Calculated properties

r2SCAN with HSE06 band edges predicts that F on the O site (F_O) in Sn7Ti3O20 (Cmmm) (8o site (0.2, 0, 0.3), at the chemical potential limit giving the defect its lowest formation energy) (remark: further charges may be stable) has a charge-state +1 formation energy (E_F at the VB maximum) of -2.56 eV and a charge-state 0 formation energy (E_F at the VB maximum) of 0.63 eV.
DFT-r2SCAN gives BiGaIr2S6 (P21/m) a shear modulus G of 35.1 GPa, an E-modulus of 88.7 GPa, a lateral contraction ratio ν of 0.26, a ρ_calc of 7.04 g/cm³, a bulk modulus under hydrostatic loading of 57.2 GPa and a universal anisotropic index of 1.3.
DFT (LDA) gives AgPt6Hf (P4/mmm) a DOS near E_F (about ±0.4 eV) of 0.790 states/eV per atom.
DFT-HSE06 gives SnInCd2 (P21/m) (in the Ag2InSn lattice) a DOS near E_F (about ±0.4 eV) of 0.353 states/eV per atom.
r2SCAN+SOC gives Nb2AgPS10 (C2/c) a valence-band spin splitting of 0.00 meV, a spin-splitting parameter α of the valence band of 0.00 eV Å, a spin splitting Δ_CB of 0.00 meV and a conduction-band spin-splitting constant α of 0.00 eV Å.
r2SCAN+U+rVV10 gives WK2Br4F2 (C2/m) an E above hull of 11 meV per atom and a ρ_calc of 4.32 g/cm³.
DFT-r2SCAN predicts that low-temperature Ir2LaSi2 has a pressure coefficient of the highest-frequency mode of 4.2 cm-1/GPa, a mode Grüneisen parameter γ of the highest optical phonon of 1.51, a minimum phonon Gruneisen parameter with a low-frequency cutoff of 50 cm-1 of 0.8 and a bulk modulus of 149 GPa.
DFT-r2SCAN predicts that a (110)-oriented RhV surface (I41/amd) has a surface formation energy of 2.50 J/m2.
DFT-r2SCAN predicts that a (110)-oriented FeSi64 surface (P-43m) (top layer FeSi16, then 16 Si, from the bulk band edges) has a surface ionization potential (IP) of 4.92 eV.
DFT-r2SCAN predicts that the Ga–vacancy complex (Ga_Ge–V_Ge) in Ge has a lowest energy found at a separation of 4.01 Å relative to the nearest-neighbor pair (charge state -1) of 0.35 eV, a lowest energy found at a separation of 4.71 Å relative to the nearest-neighbor pair (charge state -1) of 0.45 eV and a lowest energy found at a separation of 5.68 Å relative to the nearest-neighbor pair (charge state -1) of 0.42 eV.
r2SCAN+rVV10 gives C9H7BrO2 (P1) an effective mass of electrons of 3.90 mₑ.
r2SCAN+rVV10 predicts that gamma-Hf(H2PO4)(PO4)·2H2O has a m*_e (∥ layers) of 2.7 mₑ, a density-of-states mass of conduction electrons of 6.6 mₑ, a conduction-band effective DOS at 300 K of 4.3e+20 cm^-3, a gap to the next-higher conduction band of 0.00 eV, an effective mass (holes) of 6.7 mₑ and a hole effective mass parallel to the layers of 4.5 mₑ.
DFT-HSE06 gives ZnScRbBr3Cl3 (P1) a ρ_calc of 3.088 g/cm³, a mean NN distance of 2.619 Å, a cell parameter a of 6.667 Å, a b-axis length of 6.651 Å, a lattice parameter c of 7.548 Å and a mean bond length at the Br site for 2-fold coordination of 2.638 Å.
DFT-r2SCAN gives ordered Y3CSe1.5S0.5 (C2/m) a closest Y–C contact distance of 2.46 Å, a closest Y–S contact distance of 2.74 Å and a closest Y–Se contact distance of 2.82 Å.
r2SCAN+rVV10 with HSE06 band edges gives Fe on Sn's site in chalcopyrite CdSnP2 (I-42d) (in the growth that favours it most) a formation energy for E_F in the middle of the band gap of 1.92 eV.
DFT-HSE06 predicts that mullite-type Mn2YbO5 has a maximum absolute local magnetic moment on Mn (atomic-sphere integration) of 3.26 μB and a maximum absolute local magnetic moment on Yb (atomic-sphere integration) of 0.99 μB.
r2SCAN+rVV10 gives SnLa4Sb2 (I-42d) a C_abs/V of a small sphere in water (400–700 nm) of 14 μm²/μm³ and a C_abs/V of a small sphere in water (700–1350 nm) of 7.8 μm²/μm³.
DFT-r2SCAN predicts that AgRhMg2 (Fm-3m) has a PDOS(E_F) of rhodium 4d orbitals per eV per atom of Rh of 0.50 and a PDOS(E_F) of silver 4d orbitals per eV per atom of Ag of 0.058.
DFT-r2SCAN predicts that ordered Cs0.5K0.5AgTe (P-3m1) (in the CsKNa2Te2 lattice) has a min. optical phonon freq. at Γ (imag. as negative) of 22.23 cm⁻¹.
DFT-r2SCAN gives Bi2Y2O7 (Cm) a 2p-projected electron count per O site in the occupied bands of 4.9 and a mean energy of the filled oxygen 2p states measured from the valence band edge of -1.95 eV.
GAM predicts that PtNiV10 (P-1) has a DOS near E_F (about ±0.4 eV) of 1.051 states/eV per atom.
SevenNet-l3i5 (machine-learned potential) gives RhAgS2 (R-3m) a min. optical phonon freq. at Γ (imag. as negative) of 52.75 cm⁻¹.
DFT-r2SCAN predicts that VLi2KO4 (I-42m) has an effective mass of electrons of 5.20 mₑ.
DFT (LDA) gives Bi2Rh7NiMg10 (I4/mmm) (long dopant–dopant distance) a DOS near E_F (about ±0.4 eV) of 0.541 states/eV per atom.
DFT-r2SCAN predicts that HfMgN2 (Pnma) has a hydrostatic pressure coefficient of the energy gap of -11.4 meV/GPa, a theoretical V(dE_g/dV) of 1.88 eV, a theoretical V(∂E_g^dir/∂V) of 1.42 eV and a bulk modulus under hydrostatic loading of 164 GPa.
r2SCAN+U gives HgMn6O13 (P-1) a cell volume per atom of 12.3 Å³/atom.
DFT-r2SCAN gives InRuCsH6 (P312) a cell volume per atom of 14.6 Å³/atom.
DFT-r2SCAN predicts that ThCeON2 (P3m1) has a theoretical band gap of 1.27 eV.
DFT-r2SCAN predicts that CdSe(0001) covered by Ir has an areal energy density of the interface of 1.67 J/m2.
r2SCAN+rVV10 predicts that NaLiSnAs2 (C2/m) has a mean Na Bader volume of 11.5 Å^3, a mean Li Bader volume of 3.5 Å^3, a mean Sn Bader volume of 26.5 Å^3 and a mean As Bader volume of 40.8 Å^3.
DFT-r2SCAN gives Ru2VB (Cmce) a ρ_calc of 9.57 g/cm³, an energy relative to competing phases of 10 meV per atom, an atomization energy per atom of 6.31 eV/atom and a total density of states (TDOS) at E_F of 0.30 per eV per atom.
DD-RSH-CAM predicts that a N vacancy (V_N) in GaCdON (Pca21) has a (3+/+) thermodynamic transition level above the valence band edge of 1.11 eV and a (3+/+) thermodynamic transition level below the conduction band edge of 0.97 eV.